{"formula": "CdSnO3", "sg": "Pnma", "xc": "HSEsol", "cell volume (Z = 4) [Å³]": 235.4}
{"formula": "Ti4AlCN4", "sg": "R3m", "xc": "SCAN", "cell volume (hexagonal axes) [Å³]": 283.5, "number of atoms in the cell": 30, "volume per atom [Å³]": 9.450}
{"formula": "A15 V3Si", "sg": "Pm-3n", "xc": "PW91", "cell volume [Å³]": 103.7, "number of atoms in the cell": 8}
{"formula": "ZnWO3", "sg": "C2/m, no. 12", "xc": "DFT (PBE)", "cell volume [Å³]": 233.4, "number of atoms in the cell": 20}
{"formula": "AlSi2Bi", "sg": "P1", "xc": "r²SCAN+rVV10", "cell volume (Z = 20) [Å³]": 1870}
{"formula": "YAuGa", "sg": "Pnma, no. 62", "xc": "r2SCAN meta-GGA", "cell volume [Å³]": 246.6, "number of atoms in the cell": 12}
{"formula": "orthorhombic SiP2", "sg": "Pbam", "xc": "PBE+D3(BJ)", "cell volume [Å³]": 452.6, "number of atoms in the cell": 24}
{"formula": "C12H12Cl4CuN2", "sg": "P-1", "xc": "rVV10", "cell volume (31 atoms) [Å³]": 351.6}
{"formula": "AlGaAs2O8", "sg": "I-4m2, no. 119", "xc": "r2SCAN meta-GGA", "cell volume [Å³]": 241.8, "number of atoms in the cell": 24}
{"formula": "CoFe", "sg": "R-3m", "xc": "PET-OMat-S (machine-learned potential)", "cell volume (hexagonal axes) [Å³]": 67.94, "number of atoms in the cell": 6, "volume per atom [Å³]": 11.32}
{"formula": "NdRe4Si2", "sg": "Pnnm", "xc": "r2SCAN meta-GGA", "cell volume (Z = 4) [Å³]": 469.3}
{"formula": "Y2O3", "sg": "P42/nmc, no. 137", "xc": "r2SCAN meta-GGA", "cell volume (10 atoms) [Å³]": 153.6, "volume per atom [Å³]": 15.36}
{"formula": "ScRuSn2", "sg": "P42/mnm, no. 136", "xc": "r2SCAN meta-GGA", "cell volume [Å³]": 351.8, "number of formula units Z": 4, "volume per atom [Å³]": 21.99}
{"formula": "LiCl", "sg": "P63/mmc", "xc": "r2SCAN meta-GGA", "cell volume (Z = 2) [Å³]": 66.72}
{"formula": "A15 Mo3Ga", "sg": "Pm-3n, no. 223", "xc": "BLYP", "cell volume [Å³]": 127.4, "number of atoms in the cell": 8}
{"formula": "KAuSe", "sg": "Cmcm, no. 63", "xc": "DFT (PBEsol)", "cell volume (12 atoms) [Å³]": 350.0}
{"formula": "CaNiSi", "sg": "P4/nmm, no. 129", "xc": "OFR2", "cell volume (6 atoms) [Å³]": 108.5}
{"formula": "CsKTe2", "sg": "Fm-3m, no. 225", "xc": "DFT (PBE)", "cell volume [Å³]": 690.6, "number of atoms in the cell": 16}
{"formula": "InAu3O2", "sg": "Pmma, no. 51", "xc": "PET-OMat-S (machine-learned potential)", "cell volume [Å³]": 238.5, "number of formula units Z": 2}
{"formula": "RuAgCo2Al4", "sg": "I4/mmm, no. 139", "xc": "r2SCAN meta-GGA", "cell volume (16 atoms) [Å³]": 205.4, "volume per atom [Å³]": 12.84}
{"formula": "Fe10B4GaGe", "sg": "I422, no. 97", "xc": "MACE-MPA-0 (machine-learned potential)", "cell volume [Å³]": 323.3, "number of formula units Z": 2, "volume per atom [Å³]": 10.10}
{"formula": "WV7N8", "sg": "P-3m1, no. 164", "xc": "DFT (PBEsol)", "cell volume (Z = 1) [Å³]": 138.2}
{"formula": "Ge5Si", "sg": "P3m1", "xc": "DFT (PBEsol)", "cell volume (Z = 1) [Å³]": 133.7, "volume per atom [Å³]": 22.28}
{"formula": "Tm3Cu4Si4", "sg": "Immm, no. 71", "xc": "r2SCAN meta-GGA", "cell volume (Z = 2) [Å³]": 354.4}